When Cu3Ni4ZrO12 in #204 is calculated with r²SCAN+U, the highest NQR line (O) is 1.81 MHz.
We ran r2SCAN on RbAg3Ca4F12 in #204 and found that its highest NQR line (Ca) is 0.034 MHz, its field gradient Vzz (F) is 2.55 ×10²¹ V/m² and its field gradient's asymmetry (F) is 0.58.